DFT results

Crystal, Space group, Method, Result
Sc2Co2Zn, Immm, r2SCAN, unit cell volume 154.2 Å³; number of formula units Z 2
monoclinic LiZnFeV2O8, "Cm, #8", r2SCAN+U, unit cell volume 295.1 Å³; number of formula units Z 2; volume per atom 11.35 Å³
cubic intermetallic MgNi3Sc4, "Im-3m, #229", LDA, volume of the unit cell (16 atoms) 253.4 Å³
monoclinic TiVO4 (titanium vanadium oxide), "P21, #4", r2SCAN+U, cell volume (Z = 2) 121.8 Å³
BaSr2Tl3Sn3H3, R3, PBEsol+D3(BJ), unit cell volume (hexagonal axes) 854.4 Å³; number of formula units Z 3
ferroelectric LiNbO3, R3c, PET-OMat-S+D3(BJ) (machine-learned potential), "unit cell volume (hexagonal axes, Z = 6) 321.5 Å³; volume per atom 10.72 Å³"
Ni5SiB, P4/mmm, r2SCAN, unit cell volume (7 atoms) 69.44 Å³
tetragonal CaIrCoSi2 (calcium iridium cobalt silicide), "I-4m2, #119", r2SCAN, cell volume 158.1 Å³; number of atoms in the cell 10; volume per atom 15.81 Å³
rhombohedral Na4DyPu3S8 (sodium dysprosium plutonium sulfide), "R-3m, #166", r2SCAN, "unit-cell volume (hexagonal axes, Z = 3) 1129 Å³"
InGaSe2, Pmm2, rVV10, unit-cell volume (16 atoms) 452.5 Å³; volume per atom 28.28 Å³
CuAu-I ordered InGaAs2, -, revPBE, cell volume 108.9 Å³; number of atoms in the cell 4; volume per atom 27.21 Å³
tetragonal SnTe3 (tin telluride), "P4/mmm, #123", LDA, volume of the conventional unit cell (Z = 1) 121.1 Å³